Calculated properties

YPd2Zn5 [Immm] was studied in r2SCAN, where its N_4d(E$_F$) of Y in states/(eV·Y atom) equals 0.77, its N_4d(E$_F$) of Pd in states/(eV·Pd atom) equals 0.15 and its N_3d(E$_F$) of Zn in states/(eV·Zn atom) equals 0.007.
Within r2SCAN, LaPt$_2$B$_2$C [I4/mmm] is found to have a N_5d(E$_F$) of La in states/(eV·La atom) of 0.54, a N_4f(E$_F$) of La in states/(eV·La atom) of 0.087, a N_5d(E$_F$) of Pt in states/(eV·Pt atom) of 0.26, a N_2p(E$_F$) of B in states/(eV·B atom) of 0.20 and a N_2p(E$_F$) of C in states/(eV·C atom) of 0.13.
Within r2SCAN, BaMg$_2$Ge$_2$ [P4/nmm] is found to have a N_5d(E$_F$) of Ba in states/(eV·Ba atom) of 0.15, a N_4s(E$_F$) of Ge in states/(eV·Ge atom) of 0.027 and a N_4p(E$_F$) of Ge in states/(eV·Ge atom) of 0.49.
Within r2SCAN, Pd13Ga5 [C2/m] is found to have a N_4d(E$_F$) of Pd in states/(eV·Pd atom) of 0.19, a N_4s(E$_F$) of Ga in states/(eV·Ga atom) of 0.067 and a N_4p(E$_F$) of Ga in states/(eV·Ga atom) of 0.21.
ScRhAu$_2$ [I4/mmm] was studied in r2SCAN, where its N_3d(E$_F$) of Sc in states/(eV·Sc atom) equals 0.38, its N_4d(E$_F$) of Rh in states/(eV·Rh atom) equals 0.33 and its N_5d(E$_F$) of Au in states/(eV·Au atom) equals 0.038.
Within r2SCAN, ScMnPd$_6$ [P4/mmm] is found to have a N_3d(E$_F$) of Sc in states/(eV·Sc atom) of 0.56, a N_3d(E$_F$) of Mn in states/(eV·Mn atom) of 0.28 and a N_4d(E$_F$) of Pd in states/(eV·Pd atom) of 0.73.
Within r2SCAN, La$_7$Co$_4$InGe$_{12}$ [P4/m] is found to have a N_5d(E$_F$) of La in states/(eV·La atom) of 0.37, a N_4f(E$_F$) of La in states/(eV·La atom) of 0.062, a N_3d(E$_F$) of Co in states/(eV·Co atom) of 0.91, a N_5s(E$_F$) of In in states/(eV·In atom) of 0.014, a N_5p(E$_F$) of In in states/(eV·In atom) of 0.17 and a N_4s(E$_F$) of Ge in states/(eV·Ge atom) of 0.023.
AuZn$_6$Ga$_{12}$ [R-3] was studied in r2SCAN, where its N_5d(E$_F$) of Au in states/(eV·Au atom) equals 0.064, its N_3d(E$_F$) of Zn in states/(eV·Zn atom) equals 0.012, its N_4s(E$_F$) of Ga in states/(eV·Ga atom) equals 0.076 and its N_4p(E$_F$) of Ga in states/(eV·Ga atom) equals 0.27.
Within r2SCAN+rVV10, Sr$_2$InN [Cmcm] is found to have a N_4d(E$_F$) of Sr in states/(eV·Sr atom) of 0.18, a N_5s(E$_F$) of In in states/(eV·In atom) of 0.027, a N_5p(E$_F$) of In in states/(eV·In atom) of 0.77 and a N_2p(E$_F$) of N in states/(eV·N atom) of 0.23.
alpha-PdSn$_2$ was studied in r2SCAN, where its N_4d(E$_F$) of Pd in states/(eV·Pd atom) equals 0.19, its N_5s(E$_F$) of Sn in states/(eV·Sn atom) equals 0.11 and its N_5p(E$_F$) of Sn in states/(eV·Sn atom) equals 0.28.
Within r2SCAN, Cu$_2$Au$_2$Sn [P4/mbm] is found to have a N_3d(E$_F$) of Cu in states/(eV·Cu atom) of 0.093, a N_5d(E$_F$) of Au in states/(eV·Au atom) of 0.065, a N_5s(E$_F$) of Sn in states/(eV·Sn atom) of 0.10 and a N_5p(E$_F$) of Sn in states/(eV·Sn atom) of 0.42.
YAu2In2 [Pmmn] was studied in r2SCAN, where its N_4d(E$_F$) of Y in states/(eV·Y atom) equals 0.41, its N_5d(E$_F$) of Au in states/(eV·Au atom) equals 0.049, its N_5s(E$_F$) of In in states/(eV·In atom) equals 0.061 and its N_5p(E$_F$) of In in states/(eV·In atom) equals 0.21.
Mg$_3$In$_4$Bi [C2/m] was studied in r2SCAN, where its N_5s(E$_F$) of In in states/(eV·In atom) equals 0.15, its N_5p(E$_F$) of In in states/(eV·In atom) equals 0.40, its N_6s(E$_F$) of Bi in states/(eV·Bi atom) equals 0.030 and its N_6p(E$_F$) of Bi in states/(eV·Bi atom) equals 0.50.
NbPt$_5$Al$_4$ [Pmmm] was studied in r2SCAN, where its N_4d(E$_F$) of Nb in states/(eV·Nb atom) equals 1.17, its N_5d(E$_F$) of Pt in states/(eV·Pt atom) equals 0.28 and its N_3p(E$_F$) of Al in states/(eV·Al atom) equals 0.21.
Y$_4$PtZn$_2$Al [R-3m] was studied in r2SCAN, where its N_4d(E$_F$) of Y in states/(eV·Y atom) equals 0.60, its N_5d(E$_F$) of Pt in states/(eV·Pt atom) equals 0.15, its N_3d(E$_F$) of Zn in states/(eV·Zn atom) equals 0.010 and its N_3p(E$_F$) of Al in states/(eV·Al atom) equals 0.32.
Within r2SCAN, Y$_4$Rh$_2$Ag [R-3m] is found to have a N_4d(E$_F$) of Y in states/(eV·Y atom) of 0.75, a N_4d(E$_F$) of Rh in states/(eV·Rh atom) of 0.22 and a N_4d(E$_F$) of Ag in states/(eV·Ag atom) of 0.073.
Within r2SCAN, Sc$_2$Mg$_2$Ag$_2$AuTl [P-4m2] is found to have a N_3d(E$_F$) of Sc in states/(eV·Sc atom) of 1.07, a N_4d(E$_F$) of Ag in states/(eV·Ag atom) of 0.060, a N_5d(E$_F$) of Au in states/(eV·Au atom) of 0.078, a N_6s(E$_F$) of Tl in states/(eV·Tl atom) of 0.016 and a N_6p(E$_F$) of Tl in states/(eV·Tl atom) of 0.38.
Within r2SCAN, Ru6Al5Si [Cmmm] is found to have a N_4d(E$_F$) of Ru in states/(eV·Ru atom) of 1.17, a N_3p(E$_F$) of Al in states/(eV·Al atom) of 0.14 and a N_3p(E$_F$) of Si in states/(eV·Si atom) of 0.13.
Within r2SCAN, DyPdZn [P-62m] is found to have a N_5d(E$_F$) of Dy in states/(eV·Dy atom) of 1.12, a N_4d(E$_F$) of Pd in states/(eV·Pd atom) of 0.16 and a N_3d(E$_F$) of Zn in states/(eV·Zn atom) of 0.008.
Within r2SCAN, BaPtInSn$_2$ [Imm2] is found to have a N_5d(E$_F$) of Ba in states/(eV·Ba atom) of 0.37, a N_5d(E$_F$) of Pt in states/(eV·Pt atom) of 0.21, a N_5s(E$_F$) of In in states/(eV·In atom) of 0.12, a N_5p(E$_F$) of In in states/(eV·In atom) of 0.35, a N_5s(E$_F$) of Sn in states/(eV·Sn atom) of 0.057 and a N_5p(E$_F$) of Sn in states/(eV·Sn atom) of 0.39.
Within r2SCAN, Ca$_6$Ni$_2$In [Immm] is found to have a N_3d(E$_F$) of Ca in states/(eV·Ca atom) of 0.38, a N_3d(E$_F$) of Ni in states/(eV·Ni atom) of 0.38, a N_5s(E$_F$) of In in states/(eV·In atom) of 0.025 and a N_5p(E$_F$) of In in states/(eV·In atom) of 0.70.
Within r2SCAN, Sc$_2$Ti$_3$Ga$_4$ [P2$_1$/c] is found to have a N_3d(E$_F$) of Sc in states/(eV·Sc atom) of 0.80, a N_3d(E$_F$) of Ti in states/(eV·Ti atom) of 1.09, a N_4s(E$_F$) of Ga in states/(eV·Ga atom) of 0.010 and a N_4p(E$_F$) of Ga in states/(eV·Ga atom) of 0.26.
Within r2SCAN, Pt$_2$Ga [P6$_3$/mmc] is found to have a N_5d(E$_F$) of Pt in states/(eV·Pt atom) of 0.21, a N_4s(E$_F$) of Ga in states/(eV·Ga atom) of 0.028 and a N_4p(E$_F$) of Ga in states/(eV·Ga atom) of 0.15.
Ti6Fe5Ge [Immm] was studied in r2SCAN, where its N_3d(E$_F$) of Ti in states/(eV·Ti atom) equals 0.36, its N_3d(E$_F$) of Fe in states/(eV·Fe atom) equals 0.46, its N_4s(E$_F$) of Ge in states/(eV·Ge atom) equals 0.014 and its N_4p(E$_F$) of Ge in states/(eV·Ge atom) equals 0.13.